{"compound": "ZnCeFrSe3", "space_group": "Cmcm, orthorhombic", "method": "r2SCAN+rVV10", "M_tot per f.u. [μB]": 0.00}
{"compound": "Cu2La2O5", "space_group": "P-1, triclinic", "method": "r2SCAN+U", "M_tot per f.u. [μB]": 0.00}
{"compound": "Pb6O10B3Br", "space_group": "Pbcm, orthorhombic", "method": "r²SCAN", "M_tot per f.u. [μB]": 0.00}
{"compound": "Ba3ZnRu2O9", "space_group": "P-3m1", "method": "r²SCAN", "M_tot per f.u. [μB]": 0.00}
{"compound": "FeLaTe3", "space_group": "Pm-3m, cubic", "method": "SCAN", "remark": "another spin order may be lower", "M_tot per f.u. [μB]": 3.18}
{"compound": "SnRu32Mg31P32", "space_group": "Cm, monoclinic", "method": "r²SCAN", "M_tot per f.u. [μB]": 0.00}
{"compound": "AlRuSc2O6", "space_group": "R-3, rhombohedral", "method": "HSE06", "remark": "another spin order may be lower", "M_tot per f.u. [μB]": 1.0}
{"compound": "Tl2Sr2Pb2Mg3Ge4Se16", "space_group": "I-42d", "method": "HSE06", "M_tot per f.u. [μB]": 0.00}
{"compound": "La3In5O12", "space_group": "Ia-3d", "method": "r2SCAN0", "M_tot per f.u. [μB]": 0.00}
{"compound": "W3Nb2HfMgLi2O18", "space_group": "P3, trigonal", "method": "HSE06", "M_tot per f.u. [μB]": 0.00}
{"compound": "OsFeNi6", "space_group": "C2/m", "method": "PBEsol", "remark": "another spin order may be lower", "M_tot per f.u. [μB]": 4.49}
{"compound": "Ru3NdB2", "space_group": "P6/mmm, hexagonal", "method": "r²SCAN", "remark": "4f moments left out", "M_tot per f.u. [μB]": 0.00}
{"compound": "Zr8Cr8ZnAg7S32", "space_group": "Fmm2, orthorhombic", "method": "r²SCAN", "remark": "the magnetic order is undecided", "M_tot per f.u. [μB]": 0.02}
{"compound": "VLaON2", "space_group": "Pc, monoclinic", "method": "r2SCAN+D4", "M_tot per f.u. [μB]": 0.00}
{"compound": "AuRbPo", "space_group": "P6_3/mmc, hexagonal", "method": "LDA", "M_tot per f.u. [μB]": 0.00}
{"compound": "Al2Ta4C5", "space_group": "P-3m1, trigonal", "method": "PBEsol", "M_tot per f.u. [μB]": 0.00}